Computed values

crystal  symmetry  method  remark  result
VMnFeAl  F-43m  r²SCAN  -  local magnetic moment on V -1.62 μ_B; local magnetic moment on Mn 3.34 μ_B; local magnetic moment on Fe 2.69 μ_B
Fe2MnAl  I4mm  r²SCAN  -  mean Bader effective charge QB of Fe -0.48 e; mean Bader effective charge QB of Mn -0.15 e; mean Bader effective charge QB of Al 1.10 e
Ta3SiC2  P63/mmc, hexagonal  r²SCAN  metallic, and in good metals electrons carry most of the heat  electronic contribution to the thermal conductivity at 300 K (Wiedemann–Franz law) 14 W/mK; B/G 2.60; longitudinal wave velocity 5.58 km s⁻¹; transverse wave speed cT 2.82 km s⁻¹; average sound speed v_avg 3.16 km s⁻¹; Debye temp. 402 K; κph,min 1.1 W/mK
Cs2ClF  R-3m  r²SCAN+rVV10 shifted to the HSE06 gap  -  optical absorption edge at 1 μm⁻¹ (direct transitions only) 6.52 eV; calculated absorption onset energy minus bandgap 0.05 eV; optical absorption edge at 10 μm⁻¹ (direct transitions only) 7.03 eV; coefficient of direct absorption for 589 nm light 0.00 per μm; ideal solar cell efficiency η (thickness L = 0.5 μm, direct absorption) 0.0 %